[r²SCAN+rVV10] amorphous (Al₂O₃)₀.₄₅₈(HfO₂)₀.₄₇₃(Ta₂O₅)₀.₀₆₉ (remark: a learned potential made the glass): dielectric constant (electronic part) = 3.49, static relative permittivity = 13.3